[mTASK] alpha-cadmium phosphide, on the r2SCAN structure: computed energy band gap = 1.25 eV [observed: band gap = 0.55 eV (tetragonal)]
[DFT-LDA] CuAl2Se4 (I-42m), (101) surface plane, 19.1 Å film: computed energy band gap = 0.00 eV
[HSE06+D3] silicon tetrafluoride (SiF4) (C2/c): computed energy band gap = 10.26 eV
[r2SCAN+U] Zn2VO(PO4)2 (I4cm): computed energy band gap = 3.05 eV
[HSE06 hybrid DFT] Y10Ta4O25 (Pm): computed energy band gap = 4.89 eV
[HSE06 hybrid DFT] stillwellite-type PrGeBO5 (P31) (remark: 4f levels left out): computed energy band gap = 6.06 eV
[HSE06 hybrid DFT] Na3Tl2InO6 (C2/m): computed energy band gap = 2.23 eV
[HSE06 hybrid DFT] KNiPaO4 (Imma): computed energy band gap = 4.55 eV
[r2SCAN meta-GGA] CaAuSb (P63mc): computed energy band gap = 0.00 eV
[DFT (PBEsol)] HfTiGe4 (Amm2), -2.4% biaxial strain in the (001) plane: computed energy band gap = 0.00 eV
[r2SCAN meta-GGA] SrPd3Tl2 (P6/mmm): computed energy band gap = 0.00 eV
[TPSS] Ag2Bi2S3Se (C2), on the lattice of Ag2Tl2S3Se: computed energy band gap = 0.49 eV
[r2SCAN+rVV10] SbSe3 (R-3): computed energy band gap = 0.88 eV
[HSE06 hybrid DFT] MgV3(P2O7)2 (P21/c): computed energy band gap = 3.61 eV
[HSE06 hybrid DFT] Sn4TeSe4 (I4/m): computed energy band gap = 0.00 eV
[r2SCAN+rVV10] WAl15Bi8As8 (C2): computed energy band gap = 0.19 eV